Simulation summary

At the r2SCAN level, TiLaO2N (I212121, orthorhombic) shows a net magnetization of 0.00 μ_B/atom.
According to WC, LaNiSb (F-43m) (on the lattice of LuNiSb) has a net magnetization of 0.00 μ_B/atom.
At the WC level, Al2Co5Ti3 (P4/mmm, tetragonal) shows a net magnetization of 0.21 μ_B/atom.
At the r2SCAN level, PdMnTe (R3m, rhombohedral) shows a net magnetization of 0.00 μ_B/atom.
At the r2SCAN level, Np3AgRb4O12 (Im-3m, cubic) shows a net magnetization of 0.00 μ_B/atom.
At the r2SCAN level, Tl2Eu (P63/mmc, hexagonal) shows a net magnetization of 0.00 μ_B/atom.
At the HSE06 level, scheelite-type VLuO4 (I41/a, tetragonal) shows a net magnetization of 0.00 μ_B/atom.
At the HSE06 level, an Al2Cr3WC2(11-20) slab (P3m1, trigonal) (7.2 Å thick layer) shows a net magnetization of 0.77 μ_B/atom.
According to r2SCAN+rVV10, ScGdRb2O4 (P-31m, trigonal) (remark: the magnetic order is undecided) has a net magnetization of 0.29 μ_B/atom.
At the BEEF-vdW level, Mn2NbHf (P4/mmm, tetragonal) shows a net magnetization of 0.11 μ_B/atom.
At the PBEsol level, MnTi15C8 (R3m, rhombohedral) (remark: the magnetic order is undecided) shows a net magnetization of 0.08 μ_B/atom.
At the r2SCAN+rVV10 level, NpCdK2Se4 (P2/m, monoclinic) shows a net magnetization of 0.00 μ_B/atom.